Calculated properties

| crystal | symmetry | functional | result |
|---|---|---|---|
| Au$_3$Si | Fm$\bar{3}$m | r2SCAN | volume of the conventional unit cell (16 atoms) 276.2 Å³; volume per atom 17.26 Å³ |
| Rb3AsO4 | P63 | HSE06 | volume of the conventional unit cell 430.7 Å³; number of formula units Z 2 |
| CeCs$_2$Se$_2$I$_2$ | I4/mmm | r2SCAN+rVV10 | volume of the conventional unit cell (Z = 2) 589.4 Å³; volume per atom 42.10 Å³ |
| TiCo2Al | P4/mmm | PET-OMat-S (machine-learned potential) | volume of the conventional unit cell (Z = 1) 49.85 Å³; volume per atom 12.46 Å³ |
| GaAcSrO$_4$ | I4mm | PBEsol | volume of the conventional unit cell (14 atoms) 191.8 Å³ |
| BiCsGeS$_4$ | P2$_1$/c | MS2 | volume of the conventional unit cell (28 atoms) 819.3 Å³ |
| SnAuCa | Pnma | r2SCAN | volume of the conventional unit cell 1438 Å³; number of formula units Z 20 |
| Ti2MnFe | Fm-3m | PET-OMat-S (machine-learned potential) | volume of the conventional unit cell 208.8 Å³; number of formula units Z 4; volume per atom 13.05 Å³ |
| O3-nickel dioxide | - | LDA | volume of the conventional unit cell (hexagonal axes) 90.89 Å³; number of formula units Z 3 |
| USb2O6 | C2/m | rVV10 | volume of the conventional unit cell 275.1 Å³; number of formula units Z 2 |
| CoMg$_2$La | Cmcm | r2SCAN | volume of the conventional unit cell (16 atoms) 367.4 Å³ |
| Al$_2$PdCuZr$_2$ | C2/m | PBEsol | volume of the conventional unit cell 195.7 Å³; number of formula units Z 2 |
| Sn$_2$ZnMgAs$_4$ | Aem2 | SevenNet-0 (machine-learned potential) | volume of the conventional unit cell 884.6 Å³; number of formula units Z 4 |
| PbMgSSe | P2/m | r2SCAN | volume of the conventional unit cell (Z = 2) 187.8 Å³ |
| Sn$_2$In$_2$Ba$_3$ | Pmma | r2SCAN | volume of the conventional unit cell (Z = 2) 539.4 Å³ |
| ordered PtSe$_{0.25}$S$_{1.75}$ | P3m1 | PET-OMat-S+D3(BJ) (machine-learned potential) | volume of the conventional unit cell (12 atoms) 211.6 Å³ |